Simulation summary

Sc8SnGe3N2 (Amm2) by DFT (PBEsol) → cell volume V 513.6 Å³, number of atoms in the cell 28